Simulation summary

Calculations on a 2D sheet of SnPtO<sub>4</sub> (space group C2/m) (number of layers: 1) with sX-LDA yield a calculated direct band gap of 3.931 eV.

With HISS, we obtain for CaInGeH (space group P3m1) a calculated direct band gap of 1.886 eV, a hole conductivity effective mass (directional harmonic mean) of 0.320 m_e, a polycrystalline shear modulus in the Voigt-Reuss-Hill approximation of 32.72 GPa, a polycrystalline Young's modulus (Hill) of 79.61 GPa, a C11 of 124.9 GPa and a C12 of 41.00 GPa.

With TASK, we obtain for GeSc<sub>2</sub>Te<sub>4</sub> (space group I-4) a calculated direct band gap of 1.375 eV.

Calculations on SrAuS2 (space group C2/m, no. 12) with LC-ωPBE yield a calculated direct band gap of 6.245 eV.